Calculated properties

* high-temperature hexagonal barium aluminate: PBE formation energy per atom -3.03 eV atom⁻¹; vs observed: BaAl2O4 (hexagonal, P63): formation enthalpy -2324.2 kJ/mol (298 K)
* L12 In$_{3}$U: r2SCAN maximum on-site magnetic moment 2.56 μ_B, volume magnetization μ$_{0M}$ 0.00 T, absolute value of the spin polarization at E$_{F}$ 0.0 %, ferromagnetic stabilization energy relative to the lowest competing magnetic order -41 meV per magnetic atom; vs observed: ordered moment 1 μB (AuCu3 type, for U, neutron diffraction or Mössbauer)
* orthorhombic SnBrCl [Pnma]: PBE magnetic moment 0.00 Bohr magnetons per atom
* tetragonal TaLaRa$_{2}$O$_{6}$ [I4/m]: G₀W₀@r²SCAN minimum direct gap from r²SCAN-based G₀W₀ 5.38 eV, smallest vertical gap minus band gap by single-shot GW on r2SCAN orbitals 0.07 eV